{"compound": "PtSi3P2", "space_group": "P1", "system": "self-trapped hole", "method": "r²SCAN", "remark": "no self-trapped carrier was found", "self-trapping energy [eV]": 0.00}
{"compound": "CdAl4Sb4S", "space_group": "R3m", "system": "self-trapped hole", "method": "r2SCAN+rVV10", "remark": "no self-trapped carrier was found", "self-trapping energy [eV]": 0.00}
{"compound": "Bi6HfO8(PO4)2", "space_group": "C2", "system": "self-trapped electron", "method": "r²SCAN", "remark": "no self-trapped carrier was found", "self-trapping energy [eV]": 0.00}
{"compound": "C4H5N9Zn", "space_group": "P21/c", "system": "self-trapped hole", "method": "r2SCAN+rVV10", "self-trapping energy [eV]": 1.02, "E_t − E_v [eV]": 1.82, "lattice distortion energy [eV]": 0.80, "activation energy for hopping [eV]": 0.34}
{"compound": "Sr2GeO4", "space_group": "Pna21, no. 33", "system": "hole trapped by its own lattice distortion", "method": "r²SCAN", "self-trapping energy [eV]": 1.09, "E_t − E_v [eV]": 2.84, "lattice distortion energy [eV]": 1.75}